First-principles data

When Na2YAsO4 (space group P2/m) is calculated with HSE06, the electron effective mass is 0.46 m_e.

When Al3 As8 Ba3 Fe3 Li6 P1 (space group Pmmn) is calculated with r2SCAN, the density is 4.55 g/cm³, the energy above competing phases is 13 meV/atom, the cohesive energy is 3.63 eV/atom and the states at Fermi level is 0.02 per eV per atom.

When amorphous Hf50Al25La25 oxynitride with 11% N is calculated with r2SCAN+rVV10 (remark: a learned potential made the glass), the harmonic heat capacity (500 K) is 0.376 J/(g K) and the harmonic heat capacity (600 K) is 0.389 J/(g K).

When Ba1 Ca1 Mg1 Mo1 O6 (space group F-43m) is calculated with PBEsol (remark: doubtful: the cell and its end members may not have kept one structure), the energy of mixing from Ba2MgMoO6 and Ca2MgMoO6 in the Fm-3m structure is 14.94 meV/atom.

We ran r2SCAN+rVV10 on CoSc7Br12 (space group R-3) and found that its distance to the next valence band is 0.00 eV.

We ran r2SCAN on Be1 Cu2 F4 (space group I-42m) and found that its volume is 11 Å³/atom.

We ran r2SCAN with spin–orbit coupling on holes in Na2PdF4 (space group P21/c) and found that its Seebeck coefficient at 900 K (doping 1e+18 per cm³) is 802 μV/K, its Seebeck coefficient at 900 K (doping 1e+19 per cm³) is 605 μV/K, its Seebeck coefficient at 900 K (doping 1e+20 per cm³) is 406 μV/K and its Seebeck coefficient at 900 K (doping 1e+21 per cm³) is 203 μV/K.

We ran r2SCAN on Bi1 La1 Ni1 (space group F-43m) and found that its bulk modulus is 77 GPa.

When Ge1 O4 V1 (space group I4_1md) is calculated with HSEsol, the magnetic moment is 0.2 μB/atom.

When C at the N position in Ca1 F1 N1 Sr1 (space group R3m) is calculated with r2SCAN with HSE06 band edges (remark: further charges may be stable), the emission width at 300 K (hole capture at charge -1) is 0.53 eV.

When ZnNiPtO4 (space group Imma) is calculated with r2SCAN+U, the shear modulus is 60.7 GPa, the Young's modulus is 164 GPa, the Poisson ratio is 0.35, the density is 8.29 g/cm³, the hydrostatic bulk modulus is 175 GPa and the universal anisotropy index is 0.38.

When monolayer HfS2 on PtTe is calculated with r2SCAN+rVV10, the unrelaxed work of separation is 0.283 J/m², the spacing is 3.391 Å, the work function of the contact is 4.792 eV and the change of vacuum level on adding the sheet is 0.370 eV.

When Al1 Ga1 Pt4 Sc2 (space group Amm2) is calculated with r2SCAN, the states at Fermi level with spin-orbit coupling is 0.50 per eV per atom.

When As1 Ba2 Bi1 O1 Sr2 (space group Imm2) is calculated with HSE06, the formation energy is -1.6 eV/atom.

When LN-type zinc metastannate is calculated with derived from the RPA on the volume (on r2SCAN's orbitals), the density by the RPA is 6.90 g/cm³.

When Co1 La5 Sb2 (space group Pbam) is calculated with r2SCAN+rVV10, the reflectance (450 nm) is 43 %, the reflectance (550 nm) is 44 %, the reflectance (633 nm) is 45 % and the reflectance (650 nm) is 44 %.